First-principles data

| compound | symmetry | system | theory | result | expt. |
|---|---|---|---|---|---|
| Y₃AlO | Pm3̄m | - | DFT (r2SCAN) | lowest optical phonon at the zone centre (negative if imaginary) 151.6 cm⁻¹; mean linear thermal expansion coefficient at 300 K 11.12 10⁻⁶/K; mean Grüneisen parameter at 300 K 1.628; heat capacity at constant pressure at 300 K 117.85 J/(mol K); entropy at 298.15 K 154.75 J/(mol K) | - |
| Sr₂CuO₂I | R3̄m | - | PET-OMAD-S (machine-learned potential) | lowest optical phonon at the zone centre (negative if imaginary) 51.34 cm⁻¹; mean linear thermal expansion coefficient at 300 K 12.83 10⁻⁶/K; mean Grüneisen parameter at 300 K 1.108; heat capacity at constant pressure at 300 K 134.88 J/(mol K); entropy at 298.15 K 203.64 J/(mol K) | - |
| NiSi | Pmmn | - | PET-OMAD-S (machine-learned potential) | lowest optical phonon at the zone centre (negative if imaginary) 181.8 cm⁻¹; mean linear thermal expansion coefficient at 300 K 13.99 10⁻⁶/K; mean Grüneisen parameter at 300 K 2.230; heat capacity at constant pressure at 300 K 44.98 J/(mol K); entropy at 298.15 K 47.96 J/(mol K) | NiSi (Pnma): linear thermal expansion coefficient 12 10⁻⁶/K (approximate average for polycrystalline thin film), heat capacity 46.3 J/(mol K) (290 to 373 K), standard entropy 44.4 J/(mol K) (298 K) |
| SrCaAgBi | F4̄3m | - | PET-OMAD-S (machine-learned potential) | lowest optical phonon at the zone centre (negative if imaginary) 55.98 cm⁻¹; mean linear thermal expansion coefficient at 300 K 20.54 10⁻⁶/K; mean Grüneisen parameter at 300 K 1.589; heat capacity at constant pressure at 300 K 100.84 J/(mol K); entropy at 298.15 K 198.40 J/(mol K) | - |
| Sc₂GaN₃ | Immm | - | DFT-PBEsol | lowest optical phonon at the zone centre (negative if imaginary) 93.68 cm⁻¹; mean linear thermal expansion coefficient at 300 K 11.02 10⁻⁶/K; mean Grüneisen parameter at 300 K 2.322; heat capacity at constant pressure at 300 K 119.28 J/(mol K); entropy at 298.15 K 109.68 J/(mol K) | - |
| GaAl₅N₅As | R3 | - | DFT (r2SCAN) | lowest optical phonon at the zone centre (negative if imaginary) 148.9 cm⁻¹; mean linear thermal expansion coefficient at 300 K 3.801 10⁻⁶/K; mean Grüneisen parameter at 300 K 0.811; heat capacity at constant pressure at 300 K 206.9 J/(mol K); entropy at 298.15 K 167.6 J/(mol K) | - |
| MgAg₂Sn | P4/mmm | - | DFT (r2SCAN) | lowest optical phonon at the zone centre (negative if imaginary) 69.76 cm⁻¹; mean linear thermal expansion coefficient at 300 K 23.09 10⁻⁶/K; mean Grüneisen parameter at 300 K 2.526; heat capacity at constant pressure at 300 K 102.72 J/(mol K); entropy at 298.15 K 176.00 J/(mol K) | - |
| SnGe₂SiO₈ | Cmmm | - | DFT-PBEsol | lowest optical phonon at the zone centre (negative if imaginary) 147.8 cm⁻¹; mean electronic relative permittivity 4.242; mean linear thermal expansion coefficient at 300 K 5.294 10⁻⁶/K; mean Grüneisen parameter at 300 K 1.202; heat capacity at constant pressure at 300 K 206.9 J/(mol K); entropy at 298.15 K 166.9 J/(mol K) | - |
| GaAlSb2 | P3m1 | - | PET-OMAD-S (machine-learned potential) | lowest optical phonon at the zone centre (negative if imaginary) 43.51 cm⁻¹; mean linear thermal expansion coefficient at 300 K 4.623 10⁻⁶/K; thermal expansion coefficient across the c axis at 300 K 5.942 10⁻⁶/K; thermal expansion coefficient along the c axis at 300 K 1.984 10⁻⁶/K; mean Grüneisen parameter at 300 K 0.508; heat capacity at constant pressure at 300 K 93.48 J/(mol K) | - |
| Sc₄AsTe₃ | Cmmm | - | DFT (r2SCAN) | lowest optical phonon at the zone centre (negative if imaginary) 58.65 cm⁻¹; mean linear thermal expansion coefficient at 300 K 13.06 10⁻⁶/K; mean Grüneisen parameter at 300 K 1.683; heat capacity at constant pressure at 300 K 197.12 J/(mol K); entropy at 298.15 K 291.68 J/(mol K) | - |
| InAlTe₃ | R3c | - | DFT (r2SCAN) | lowest optical phonon at the zone centre (negative if imaginary) 51.54 cm⁻¹; mean linear thermal expansion coefficient at 300 K 12.97 10⁻⁶/K; mean Grüneisen parameter at 300 K 1.495; heat capacity at constant pressure at 300 K 122.75 J/(mol K); entropy at 298.15 K 211.40 J/(mol K) | - |
| HfPd₂Cu | P4/mmm | - | DFT-PBEsol | lowest optical phonon at the zone centre (negative if imaginary) 111.8 cm⁻¹; mean linear thermal expansion coefficient at 300 K 11.67 10⁻⁶/K; mean Grüneisen parameter at 300 K 2.337; heat capacity at constant pressure at 300 K 101.24 J/(mol K); entropy at 298.15 K 157.00 J/(mol K) | - |
| NiCuSb₂ | P3̄m1 | - | PET-OMAD-S (machine-learned potential) | lowest optical phonon at the zone centre (negative if imaginary) 116.5 cm⁻¹; mean linear thermal expansion coefficient at 300 K 14.79 10⁻⁶/K; thermal expansion coefficient across the c axis at 300 K 15.08 10⁻⁶/K; thermal expansion coefficient along the c axis at 300 K 14.20 10⁻⁶/K; mean Grüneisen parameter at 300 K 1.911; heat capacity at constant pressure at 300 K 98.44 J/(mol K) | - |
| VMo₂ | I4/mmm | - | DFT (r2SCAN) | lowest optical phonon at the zone centre (negative if imaginary) 204.4 cm⁻¹; mean linear thermal expansion coefficient at 300 K 5.292 10⁻⁶/K; thermal expansion coefficient across the c axis at 300 K 5.197 10⁻⁶/K; thermal expansion coefficient along the c axis at 300 K 5.480 10⁻⁶/K; mean Grüneisen parameter at 300 K 1.530; heat capacity at constant pressure at 300 K 69.69 J/(mol K) | - |
| BaMg2As2 | Fddd | - | PET-OMAD-S (machine-learned potential) | lowest optical phonon at the zone centre (negative if imaginary) 28.02 cm⁻¹; mean linear thermal expansion coefficient at 300 K 17.58 10⁻⁶/K; mean Grüneisen parameter at 300 K 1.599; heat capacity at constant pressure at 300 K 120.25 J/(mol K); entropy at 298.15 K 187.15 J/(mol K) | - |
| Ge₃SnO₈ | C2/m | - | DFT (r2SCAN) | lowest optical phonon at the zone centre (negative if imaginary) 146.5 cm⁻¹; mean linear thermal expansion coefficient at 300 K 4.662 10⁻⁶/K; mean Grüneisen parameter at 300 K 1.133; heat capacity at constant pressure at 300 K 208.9 J/(mol K); entropy at 298.15 K 172.0 J/(mol K) | - |
| MgHfAg₂ | Fm3̄m | - | DFT-PBEsol | lowest optical phonon at the zone centre (negative if imaginary) 99.28 cm⁻¹; mean linear thermal expansion coefficient at 300 K 12.50 10⁻⁶/K; mean Grüneisen parameter at 300 K 1.844; heat capacity at constant pressure at 300 K 98.96 J/(mol K); entropy at 298.15 K 160.96 J/(mol K) | - |
| Ga2Al3Sb5 | Imm2 | - | DFT-PBEsol | lowest optical phonon at the zone centre (negative if imaginary) 48.38 cm⁻¹; mean linear thermal expansion coefficient at 300 K 4.266 10⁻⁶/K; mean Grüneisen parameter at 300 K 0.512; heat capacity at constant pressure at 300 K 232.2 J/(mol K); entropy at 298.15 K 358.5 J/(mol K) | - |
| PtIr₂ | P3̄m1 | - | DFT-PBEsol | lowest optical phonon at the zone centre (negative if imaginary) 77.72 cm⁻¹; mean linear thermal expansion coefficient at 300 K 6.718 10⁻⁶/K; thermal expansion coefficient across the c axis at 300 K 6.761 10⁻⁶/K; thermal expansion coefficient along the c axis at 300 K 6.631 10⁻⁶/K; mean Grüneisen parameter at 300 K 2.475; heat capacity at constant pressure at 300 K 75.48 J/(mol K) | - |
| HfSn₂SiO₈ | Cmm2 | - | DFT-PBEsol | lowest optical phonon at the zone centre (negative if imaginary) 97.20 cm⁻¹; mean electronic relative permittivity 4.425; mean linear thermal expansion coefficient at 300 K 3.574 10⁻⁶/K; mean Grüneisen parameter at 300 K 0.864; heat capacity at constant pressure at 300 K 217.8 J/(mol K); entropy at 298.15 K 198.7 J/(mol K) | - |
| chalcopyrite-type LiPN₂ | - | - | PET-OMAD-S (machine-learned potential) | lowest optical phonon at the zone centre (negative if imaginary) 302.7 cm⁻¹; mean linear thermal expansion coefficient at 300 K 6.199 10⁻⁶/K; mean Grüneisen parameter at 300 K 0.951; heat capacity at constant pressure at 300 K 58.80 J/(mol K); entropy at 298.15 K 40.64 J/(mol K) | - |
| marcasite FeS₂ | - | - | PET-OMAD-S (machine-learned potential) | lowest optical phonon at the zone centre (negative if imaginary) 199.2 cm⁻¹; mean linear thermal expansion coefficient at 300 K 7.475 10⁻⁶/K; mean Grüneisen parameter at 300 K 1.397; heat capacity at constant pressure at 300 K 61.80 J/(mol K); entropy at 298.15 K 52.86 J/(mol K) | heat capacity 62 J/(mol K) (marcasite), standard entropy 53.87 J/(mol K) (marcasite, 298 K); FeS2 (cubic, Pa-3): linear thermal expansion coefficient 8.78 10⁻⁶/K (298 K, X-ray camera); FeS2 (pyrite, Pa-3): Grüneisen parameter 1.47 |
| Ti₂NbCuAl₄ | Pmmm | - | DFT-PBEsol | lowest optical phonon at the zone centre (negative if imaginary) 122.9 cm⁻¹; mean linear thermal expansion coefficient at 300 K 9.985 10⁻⁶/K; mean Grüneisen parameter at 300 K 1.567; heat capacity at constant pressure at 300 K 183.52 J/(mol K); entropy at 298.15 K 205.28 J/(mol K) | - |
| Ca₆Mg₂C | Fm3̄m | - | PET-OMAD-S (machine-learned potential) | lowest optical phonon at the zone centre (negative if imaginary) 55.53 cm⁻¹; mean linear thermal expansion coefficient at 300 K 26.28 10⁻⁶/K; mean Grüneisen parameter at 300 K 1.482; heat capacity at constant pressure at 300 K 217.44 J/(mol K); entropy at 298.15 K 306.45 J/(mol K) | - |
| Co2HfSi2 | I4/mmm | at 6 GPa | PET-OMAD-S (machine-learned potential) | lowest optical phonon at the zone centre (negative if imaginary) 149.2 cm⁻¹; mean linear thermal expansion coefficient at 300 K 7.592 10⁻⁶/K; mean Grüneisen parameter at 300 K 1.802; heat capacity at constant pressure at 300 K 105.80 J/(mol K); entropy at 298.15 K 116.35 J/(mol K) | - |
| GaAl₃As₄ | Cm | - | DFT (r2SCAN) | lowest optical phonon at the zone centre (negative if imaginary) 69.85 cm⁻¹; mean linear thermal expansion coefficient at 300 K 4.331 10⁻⁶/K; mean Grüneisen parameter at 300 K 0.606; heat capacity at constant pressure at 300 K 178.40 J/(mol K); entropy at 298.15 K 225.28 J/(mol K) | - |
| CrB-type YGe | - | - | PET-OMAD-S (machine-learned potential) | lowest optical phonon at the zone centre (negative if imaginary) 99.90 cm⁻¹; mean linear thermal expansion coefficient at 300 K 11.05 10⁻⁶/K; mean Grüneisen parameter at 300 K 1.484; heat capacity at constant pressure at 300 K 48.42 J/(mol K); entropy at 298.15 K 70.28 J/(mol K) | - |
| Co₂WAl | P4/mmm | - | PET-OMAD-S (machine-learned potential) | lowest optical phonon at the zone centre (negative if imaginary) 145.7 cm⁻¹; mean linear thermal expansion coefficient at 300 K 8.307 10⁻⁶/K; mean Grüneisen parameter at 300 K 1.812; heat capacity at constant pressure at 300 K 90.44 J/(mol K); entropy at 298.15 K 103.68 J/(mol K) | - |
| CaF₂ | Fm3̄m | - | PET-OMAD-S (machine-learned potential) | lowest optical phonon at the zone centre (negative if imaginary) 250.0 cm⁻¹; mean linear thermal expansion coefficient at 300 K 19.35 10⁻⁶/K; mean Grüneisen parameter at 300 K 1.767; heat capacity at constant pressure at 300 K 67.83 J/(mol K); entropy at 298.15 K 69.48 J/(mol K) | linear thermal expansion coefficient 19 10⁻⁶/K (fluorite, 273 to 373 K), Grüneisen parameter 1.825 (fluorite, 298 K, pulse ultrasonic), heat capacity 68.7 J/(mol K) (fluorspar, 303 K), standard entropy 68.87 J/(mol K) |
| TaW | P4/nmm | - | DFT-PBEsol | lowest optical phonon at the zone centre (negative if imaginary) 122.0 cm⁻¹; mean linear thermal expansion coefficient at 300 K 5.259 10⁻⁶/K; mean Grüneisen parameter at 300 K 1.696; heat capacity at constant pressure at 300 K 48.92 J/(mol K); entropy at 298.15 K 69.30 J/(mol K) | - |
| Al₂S₂Te | I4₁md | - | DFT-PBEsol | lowest optical phonon at the zone centre (negative if imaginary) 54.17 cm⁻¹; mean linear thermal expansion coefficient at 300 K 8.938 10⁻⁶/K; mean Grüneisen parameter at 300 K 0.519; heat capacity at constant pressure at 300 K 108.90 J/(mol K); entropy at 298.15 K 146.50 J/(mol K) | - |
| Hf₄CN₃ | Cmmm | - | DFT-PBEsol | lowest optical phonon at the zone centre (negative if imaginary) 113.1 cm⁻¹; mean linear thermal expansion coefficient at 300 K 5.811 10⁻⁶/K; mean Grüneisen parameter at 300 K 1.753; heat capacity at constant pressure at 300 K 157.28 J/(mol K); entropy at 298.15 K 167.28 J/(mol K) | - |